DFT results

r2SCAN gives rutile ZnF2 (space group P42/mnm) (remark: without LO-TO splitting) a maximum zone-center phonon frequency (no LO-TO splitting) of 521 1/cm. Experimentally, it has a highest zone-centre phonon of 522 cm⁻¹ (rutile, single crystal, B2g mode).
r2SCAN predicts that Ba2Au (space group P-3m1) (remark: without LO-TO splitting) has a maximum zone-center phonon frequency (no LO-TO splitting) of 85 1/cm.